Computed values

LuAlO3 perovskite was studied in r²SCAN+SOC, where its valence split off energy equals 0.058 eV, its valence spin splitting equals 0.00 meV, its valence spin splitting coefficient α equals 0.00 eV Å, its conduction spin splitting equals 0.00 meV and its conduction spin splitting coefficient α equals 0.00 eV Å.
Within r²SCAN+SOC, SrCa2S3 (No. 164) is found to have a valence split off energy of 0.095 eV, a valence spin splitting of 0.00 meV, a valence spin splitting coefficient α of 0.00 eV Å, a conduction spin splitting of 0.00 meV and a conduction spin splitting coefficient α of 0.00 eV Å.
Within r²SCAN+SOC, Rb6SeBr2Cl2 (No. 12) is found to have a valence split off energy of 0.26 eV, a valence spin splitting of 0.00 meV, a valence spin splitting coefficient α of 0.00 eV Å, a conduction spin splitting of 0.00 meV and a conduction spin splitting coefficient α of 0.00 eV Å.
Within r²SCAN+SOC, CsI (Fm-3m) is found to have a valence split off energy of 0.99 eV, a valence spin splitting of 0.00 meV, a valence spin splitting coefficient α of 0.00 eV Å, a conduction spin splitting of 0.00 meV and a conduction spin splitting coefficient α of 0.00 eV Å.
LiAg3HfS4 (No. 215) was studied in r²SCAN+SOC, where its valence split off energy equals 0.067 eV, its valence spin splitting equals 0.00 meV and its conduction spin splitting equals 0.00 meV.
Cu2S (Pn-3m) was studied in r²SCAN+SOC, where its valence split off energy equals 0.11 eV, its valence spin splitting equals 0.00 meV, its valence spin splitting coefficient α equals 0.00 eV Å, its conduction spin splitting equals 0.00 meV and its conduction spin splitting coefficient α equals 0.00 eV Å.
Within r²SCAN+SOC, CuGa2AsTe2 (No. 119) is found to have a valence split off energy of 0.46 eV, a valence spin splitting of 2 meV, a valence spin splitting coefficient α of 0.44 eV Å, a conduction spin splitting of 0.00 meV and a conduction spin splitting coefficient α of 0.17 eV Å.
WTeO6 (Fm-3m) was studied in r²SCAN+SOC, where its valence split off energy equals 0.020 eV, its valence spin splitting equals 0.00 meV, its valence spin splitting coefficient α equals 0.00 eV Å, its conduction spin splitting equals 0.00 meV and its conduction spin splitting coefficient α equals 0.00 eV Å.